Simulation summary

[r2SCAN+U] InGaV2O6 (C2/m): unit cell volume = 928.0 Å³, number of formula units Z = 8, volume per atom = 11.60 Å³
[r2SCAN] BaLa2Mn6Si6 (I4/mmm): unit cell volume = 585.0 Å³, number of atoms in the cell = 30